First-principles data

[r²SCAN+rVV10 with HSE06 band edges] fcc Pt(110)/scheelite CaWO4(112), fit 3 (remark: this method failed a lab check: a barrier's change between two metals on one substrate): n-SBH = 1.70 eV, p-SBH = 3.88 eV
[r²SCAN+rVV10 with HSE06 band edges] hexagonal CrSb(10-10)/trigonal CaMg2N2(10-11) (remark: this method failed a lab check: a barrier's change between two metals on one substrate): n-SBH = 1.54 eV, p-SBH = 1.77 eV
[r²SCAN+rVV10 with HSE06 band edges] P63/mmc NiAs(10-10) on P3121 Te(10-10) (remark: this method failed a lab check: a barrier's change between two metals on one substrate): n-SBH = 0.365 eV, p-SBH = 0.0464 eV
[r²SCAN with HSE06 band edges] ScAu contact to diamond(110) (remark: this method failed its lab check): n-SBH = 4.32 eV, p-SBH = 0.97 eV
[r²SCAN+rVV10 with HSE06 band edges] I41/amd Sn(101) on I41/amd HfSiO4(100) (remark: this method failed a lab check: a barrier's change between two metals on one substrate): n-SBH = 2.55 eV, p-SBH = 4.74 eV
[r²SCAN with HSE06 band edges] TiNi3 on GaAs(110) (remark: this method failed its lab check): n-SBH = 0.53 eV, p-SBH = 0.70 eV
[r²SCAN+rVV10 with HSE06 band edges] P4/mmm TiAlN2(001) [rock salt (100)] on Pnna BiNbO4(010) (remark: this method failed a lab check: a barrier's change between two metals on one substrate): n-SBH = 0.173 eV, p-SBH = 3.97 eV
[r²SCAN+rVV10 with HSE06 band edges] Ag(001)/TeO2(100) (paratellurite structure): n-SBH = 1.37 eV
[r²SCAN with HSE06 band edges] Hf2Au contact to BAs(001) (remark: this method failed its lab check): n-SBH = 0.64 eV, p-SBH = 1.12 eV
[r²SCAN+rVV10 with HSE06 band edges] fcc Au(110)/hexagonal CdS(10-10) (remark: this method failed a lab check: a barrier's change between two metals on one substrate): n-SBH = 0.482 eV, p-SBH = 1.71 eV [experimental value: Au on CdS: Schottky barrier for electrons 0.78 eV (n-type, vacuum-cleaved surface, photoelectric)]
[r²SCAN+rVV10 with HSE06 band edges] fcc Pt(111)/trigonal CdAs2O6(10-10), fit 2 (remark: this method failed a lab check: a barrier's change between two metals on one substrate): n-SBH = 1.02 eV, p-SBH = 3.20 eV
[r²SCAN+rVV10 with HSE06 band edges] Im-3m Nb(110) on Pn-3m SiC2N4(110) (remark: this method failed a lab check: a barrier's change between two metals on one substrate): n-SBH = 2.66 eV, p-SBH = 2.91 eV
[r²SCAN with HSE06 band edges] V3Ge on BP(110) (remark: this method failed its lab check): n-SBH = 1.29 eV, p-SBH = 0.66 eV
[r²SCAN+rVV10 with HSE06 band edges] trigonal Ag2F(10-10)/monoclinic Ta2O5(100) (remark: this method failed a lab check: a barrier's change between two metals on one substrate): n-SBH = 1.38 eV, p-SBH = 3.31 eV
[r²SCAN+rVV10 with HSE06 band edges] hexagonal Cd(0001)/trigonal SrGeTeO6(0001) (remark: this method failed a lab check: a barrier's change between two metals on one substrate): n-SBH = 0.78 eV, p-SBH = 4.47 eV
[r²SCAN+rVV10 with HSE06 band edges] cubic HfRu(100)/tetragonal BaSe3(001) (remark: this method failed a lab check: a barrier's change between two metals on one substrate): n-SBH = 0.23 eV, p-SBH = 1.62 eV
[r²SCAN with HSE06 band edges] OsO2 contact to diamond(100) (remark: this method failed its lab check): n-SBH = 3.86 eV, p-SBH = 1.44 eV
[r²SCAN+rVV10 with HSE06 band edges] bcc Nb(110)/tetragonal TeO2(101), fit 2 (remark: this method failed a lab check: a barrier's change between two metals on one substrate): n-SBH = 1.64 eV, p-SBH = 2.49 eV
[r²SCAN with HSE06 band edges] K on SiGe(001): n-SBH = 0.92 eV, p-SBH = 0.11 eV
[r²SCAN+rVV10 with HSE06 band edges] hexagonal Cr2AlC(0001)/tetragonal Cu2CdSiTe4(110) (remark: this method failed a lab check: a barrier's change between two metals on one substrate): n-SBH = 0.52 eV, p-SBH = 0.62 eV
[r²SCAN+rVV10 with HSE06 band edges] P-3m1 Ag2F(10-10) on R-3m NaInSe2(10-14) (remark: this method failed a lab check: a barrier's change between two metals on one substrate): n-SBH = 0.391 eV, p-SBH = 1.39 eV
[r²SCAN+rVV10 with HSE06 band edges] In(101) on BeAl2O4(100) (olivine structure): n-SBH = 4.10 eV
[r²SCAN+rVV10 with HSE06 band edges] fcc Al(100)/orthorhombic BaZnF4(010) (remark: this method failed a lab check: a barrier's change between two metals on one substrate): n-SBH = 0.781 eV, p-SBH = 6.39 eV
[r²SCAN+rVV10 with HSE06 band edges] orthorhombic RuB2(001)/cubic ZrO2(111), fit 2 (remark: this method failed a lab check: a barrier's change between two metals on one substrate): n-SBH = 1.33 eV, p-SBH = 3.67 eV
[r²SCAN+rVV10 with HSE06 band edges] Pt3Sn(111)/Li2CO3(001) (zabuyelite structure): n-SBH = 4.42 eV
[r²SCAN+rVV10 with HSE06 band edges] SnSe2 monolayer on a 1T-TaS2 electrode (remark: this method failed a lab check: a barrier's change between two contacts, against spectra): n-SBH = 0.289 eV, p-SBH = 1.15 eV
[r²SCAN+rVV10 with HSE06 band edges] cubic LaPd3(111)/fluorite CaF2(111) (remark: this method failed a lab check: a barrier's change between two metals on one substrate): n-SBH = 2.93 eV, p-SBH = 6.56 eV
[r²SCAN with hybrid band edges] Ga0.8Sn0.2O1.6 deposited on GaN (remark: a learned potential made the glass; this method failed a lab check: barrier for electrons): conduction-edge offset (insulator relative to the semiconductor) = -0.054 eV
[r²SCAN with hybrid band edges] Al0.6Si0.4O1.7 deposited on GaAs (remark: a learned potential made the glass; this method failed its lab check): conduction-edge offset (insulator relative to the semiconductor) = 2.93 eV, valence-edge offset (barrier for holes) = 3.979 eV
[r²SCAN+rVV10 with HSE06 band edges] tetragonal Sr2Nb5O9(001)/orthorhombic BaCu2Se2(100) (remark: this method failed a lab check: a barrier's change between two metals on one substrate): n-SBH = 0.0987 eV, p-SBH = 1.59 eV
[r²SCAN with HSE06 band edges] Ni2Ga3 contact to AlGaN2(000-1) (remark: this method failed its lab check): n-SBH = 1.84 eV, p-SBH = 2.34 eV
[r²SCAN with HSE06 band edges] PdZn contact to c-BN(001) (remark: this method failed its lab check): n-SBH = 3.17 eV, p-SBH = 2.61 eV